Computed values

AgAlGeO4 (space group I-4, No. 82) by DFT (r2SCAN) => largest electro-optic tensor element rij 2.52 pm/V, maximum electro-optic figure of merit n³r 13.4 pm/V, largest electro-optic n³r normalised to the permittivity along the field 1.69 pm/V